r²SCAN predicts that Rb2PaMoO6 in I4/mmm, tetragonal has a hole mass (in the ab plane) of 3.2 m_e.